kesterite Cu2ZnSnSe4 / PW91+U / volume of the conventional unit cell 382.4 Å³ / number of atoms in the cell 16
Mg2SnO4 (space group P4122) / r2SCAN / unit cell volume 322.6 Å³ / number of atoms in the cell 28
Bi3InTe6 (space group R3m) / r2SCAN+rVV10 / unit cell volume (hexagonal axes, 30 atoms) 1021 Å³
LaCuGe2 (space group Cmcm) / r2SCAN / unit-cell volume (Z = 4) 322.2 Å³
Hf2ZrTiO8 (space group Pm) / PBEsol / cell volume V 133.0 Å³ / number of formula units Z 1
double perovskite Ba2CdWO6 / AM05 / volume of the unit cell 581.2 Å³ / number of atoms in the cell 40
Ta2NbP3 (space group P-6) / PET-OMat-S (machine-learned potential) / volume of the unit cell (Z = 1) 108.3 Å³ / volume per atom 18.05 Å³
KZn(CO3)F (space group P-6c2) / r2SCAN+rVV10 / unit cell volume (14 atoms) 178.2 Å³ / volume per atom 12.73 Å³
NaCaAt3 (space group P63/mmc) / PBEsol / cell volume 456.2 Å³ / number of formula units Z 2
In2(NO2)Cl5 (space group P1) / rev-vdW-DF2 / cell volume V (10 atoms) 231.9 Å³
Al2TeSe (space group R3m) / MACE-MPA-0+D3(BJ) (machine-learned potential) / volume of the conventional unit cell (hexagonal axes) 326.7 Å³ / number of formula units Z 3
Ti2HfCN2 (space group Imm2) / PET-OMat-S (machine-learned potential) / volume of the conventional unit cell (12 atoms) 127.4 Å³ / volume per atom 10.62 Å³
Fe2Pd6Ag (space group C2/m) / PET-OMat-S (machine-learned potential) / cell volume V 270.1 Å³ / number of atoms in the cell 18
SrAg3Ga (space group I4mm) / HSE06 / cell volume 233.9 Å³ / number of formula units Z 2 / volume per atom 23.39 Å³
HfMn2Pt3Sb3 (space group Imm2) / r2SCAN / unit-cell volume 373.5 Å³ / number of formula units Z 2 / volume per atom 20.75 Å³
CsK2TlCl4 (space group P2/m) / r2SCAN+rVV10 / unit cell volume 266.8 Å³ / number of formula units Z 1
Fe3Pb2 (space group R-3m) / r2SCAN / unit-cell volume (hexagonal axes, 30 atoms) 537.3 Å³ / volume per atom 17.91 Å³
MgBeI4 (space group I41/a) / r2SCAN / unit cell volume 912.2 Å³ / number of formula units Z 4
CsYMgCl6 (space group P312) / r2SCAN+rVV10 / unit-cell volume (9 atoms) 296.8 Å³
Zr3InN (space group Cmcm) / PBEsol / volume of the unit cell (Z = 4) 361.0 Å³
Ca3PbV12O32 (space group C2/m) / HSE06 / conventional cell volume 1312 Å³ / number of atoms in the cell 96
Na2Li4S3 (space group Amm2) / r2SCAN+rVV10 / unit cell volume (Z = 2) 288.5 Å³ / volume per atom 16.03 Å³
Tl2LiAgBr2Cl2 (space group Pmm2) / vdW-DF-C09 / unit cell volume (8 atoms) 217.4 Å³
LiAg3Sr4As4 (space group I-42m) / SOGGA / cell volume V 558.0 Å³ / number of atoms in the cell 24
Y3ReB7 (space group Cmcm) / CHGNet 0.3.0 (machine-learned potential) / unit cell volume (44 atoms) 523.6 Å³ / volume per atom 11.90 Å³
B2 ScAu / LDA / cell volume V (Z = 1) 36.49 Å³ / volume per atom 18.25 Å³
NiTeO3 (space group Pnma) / PBE+U / conventional cell volume 239.2 Å³ / number of atoms in the cell 20
ThAgSn (space group P63/mmc) / r2SCAN / unit cell volume (6 atoms) 152.5 Å³
AlTe (space group Fm-3m) / r2SCAN / volume of the conventional unit cell 199.6 Å³ / number of atoms in the cell 8
Zr2PdBi3 (space group P-4m2) / HSE06 / volume of the conventional unit cell 143.6 Å³ / number of atoms in the cell 6
Ba2SrMgAg2 (space group I4/mmm) / r2SCAN / cell volume 836.6 Å³ / number of formula units Z 4
Cd2ZnSSe2 (space group Cmc21) / PET-MAD-S 1.6 (machine-learned potential) / cell volume (24 atoms) 608.8 Å³ / volume per atom 25.37 Å³